formula, space group, method, remark, result
magnesium niobium oxide Mg2Nb3O8, No. 12, WC, doubtful: it includes the strain energy of another functional's geometry, E_form -2.65 eV per atom
NbPd2Cu2, C2/m, r²SCAN, -, R at λ = 450 nm 54 %; R at λ = 550 nm 53 %; R at λ = 633 nm 57 %; R at λ = 650 nm 57 %
TaSrO2N, No. 9, r²SCAN, -, bulk modulus 150 GPa
silver zirconium fluoride Ag4ZrF10, No. 87, r²SCAN, -, "normalized volume derivative of the magnetic moment, (V/M)(dM/dV) 0.11; bulk modulus 87.6 GPa"